First-principles data

DFT (r2SCAN) gives YFe2B6 (space group Immm) a highest spin moment in any atom-centred sphere of 1.52 Bohr magnetons. HSE06 with spin–orbit coupling predicts that CuAgSr2O4 (space group #123) has an intrinsic Seebeck coefficient at 300 K of 16 μV K⁻¹, an intrinsic Seebeck coefficient at 600 K of 29 μV K⁻¹ and an intrinsic Seebeck coefficient at 900 K of 38 μV K⁻¹. r²SCAN+rVV10 predicts that C6H8MnN8O4 (space group #58) has a T_MFA of 24 K, a θ_CW of -24 K, a magnon bandwidth of 2.5 meV and a highest magnon speed of 2.1 km s⁻¹. DFT (r2SCAN) gives ordered Sn0.5Ge0.5O2 (space group #65) (absolute temperature 300 K) an ω at 50% κ_ph accumulation (100 nm grains) of 147 cm-1 and an ω at 90% κ_ph accumulation (100 nm grains) of 306 cm-1. DFT (r2SCAN) gives ordered MnCoIrGa0.5Al0.5 (space group #115) a ⟨q_Bader⟩(Mn) of 0.80 e, a ⟨q_Bader⟩(Co) of -0.16 e, a ⟨q_Bader⟩(Ir) of -1.92 e, a ⟨q_Bader⟩(Ga) of 0.50 e and a ⟨q_Bader⟩(Al) of 2.06 e. DFT (r2SCAN) gives Zn2AgCu5 (space group #38) a 400–700 nm absorption cross section per volume of a sphere in water in the small-particle limit of 25 μm²/μm³ and a 700–1350 nm absorption cross section per volume of a sphere in water in the small-particle limit of 1.5 μm²/μm³. r²SCAN with spin–orbit coupling predicts that holes in GaScF6 (space group #225) has a Seebeck coefficient at 300 K and a carrier concentration of 1e+18 cm⁻³ of 817 μV K⁻¹, a Seebeck coefficient at 300 K and a carrier concentration of 1e+19 cm⁻³ of 619 μV K⁻¹, a Seebeck coefficient at 300 K and a carrier concentration of 1e+20 cm⁻³ of 420 μV K⁻¹ and a Seebeck coefficient at 300 K and a carrier concentration of 1e+21 cm⁻³ of 223 μV K⁻¹. DFT (r2SCAN) gives Pt2YSi2 (space group #129) a maximum phonon wavenumber of 397 cm-1, an average phonon frequency ⟨ω⟩ of 192 cm-1, a T_D derived from the average phonon frequency of 368 K, a largest phonon DOS gap of 127 cm-1, a zero-point energy correction of 35.6 meV per atom and a gravimetric heat capacity at constant volume (298 K) of 0.213 J/g·K. r²SCAN+U predicts that Cs2KV2F7 (space group I4/mmm) has a net spin moment of 0.0 μB per atom. DFT (r2SCAN) gives BiP5 (space group #11) (remark: has imaginary modes) a frequency of the most unstable phonon mode of -42 cm-1. optB88-vdW predicts that the V_{As}[0] defect (site 3 of 5) in ordered In0.2Ga0.8As (space group #8) (30-atom supercell) (remark: doubtful) has a total magnetic moment per cell of 0.320 Bohr magnetons and a highest spin moment of any atom of 0.054 Bohr magnetons. DFT (r2SCAN) predicts that RuRhTe4 (space group #14) has an E_f of -0.4 eV per atom. r²SCAN+rVV10 predicts that YSrCsBr6 (space group #163) has an effective mass of electrons in the (001) plane of 8.2 m_0 and a m_e*[001] of 15 m_0. r²SCAN+rVV10 gives C18H13N3 (space group #2) an E_f of 0.0 eV per atom. DFT (PBEsol) predicts that Co2TiP2 (space group #139) has a density of states within about 0.2 eV of the Fermi energy of 0.708 states/eV per atom, a spin polarisation near the Fermi level of 23.86 %, a highest spin moment of any atom of 0.365 Bohr magnetons, an E_MAE (easy axis > 0) of 0.004 meV per atom, a magnetocrystalline anisotropy energy per unit volume (positive values favor an easy axis) of 0.058 MJ/m³ and an orbital magnetic moment of the most magnetic element of 0.011 Bohr magnetons. r²SCAN+U gives FeMn7O10Cl3 (space group #225) an absolute difference between majority- and minority-spin VBM energies of 0.44 eV and a conduction band edge splitting ΔE_c between spin channels of 1.39 eV. DFT (r2SCAN) gives the (30-31) surface of BaMg3Ag2 (space group P6/mmm) a surface energy per unit area of 0.7 J m⁻². r²SCAN+U+rVV10 gives Mn2PdO6 (space group P-31m) (at 600 K) a lattice thermal conductivity κ_L in the a direction of 59 W/(m·K), a LTC along the b-axis of 59 W/(m·K) and a κ_L along c of 2.4 W/(m·K). DFT (r2SCAN) predicts that Zn6PdIrBa2 (space group #225) has a CIELAB lightness L* of 67, a CIELAB red-green coordinate a* of 5, a CIELAB b* of -10 and a CIELAB chroma C* of 11. DFT (PBEsol) predicts that CdTlAsCl6 (space group #149) (at the lattice parameters of TlCdSbCl6) has a minimum optical phonon frequency ω_min at the Γ point (imaginary modes negative) of 20.37 cm-1, a relative permittivity ε_r (electronic contribution, averaged over directions) of 3.835, a n_∞ (orientational average) of 1.958 and a birefringence Δn (n_e − n_o) of -0.115. DFT (r2SCAN) gives AgPd5 (space group #65) a number of 4d electrons per palladium atom in filled states of 9.3, a palladium 4d band centre (filled states only, Fermi level at zero) of -2.33 eV, a number of 4d electrons per silver atom in filled states of 9.8 and a silver 4d band centre (filled states only, Fermi level at zero) of -4.16 eV. r²SCAN+rVV10 gives Ra4RhI4 (space group C2/m) an E_f of -1.4 eV per atom. r²SCAN with HSE06 band edges gives the Sb_{Ge} defect in Cu6BaGe2S8 (space group #57) (Wyck. 4c, x/a = 0.01, y/b = 0.25, z/c = 0) a ZPL (e⁻ capture at q = +1) of 1.06 eV, a reorganisation energy λ for electron capture by a centre of charge +1 of 0.41 eV, an average phonon energy for electron capture in charge state +1 of 27 meV, a classical activation energy for non-radiative electron capture by a centre of charge +1 of 0.26 eV, a peak emission energy E_em for electron capture at charge +1 (if radiative) of 0.65 eV and an emission linewidth at 300 K for electron capture by the +1 charge state of 0.36 eV. PET-MAD-S 1.6 (machine-learned potential) predicts that CdCu2I4 (space group #121) has a minimum optical phonon frequency ω_min at the Γ point (imaginary modes negative) of 46.94 cm-1.